* Ni9PdPt2 in P4/mmm: r2SCAN E_form 0.0 eV atom⁻¹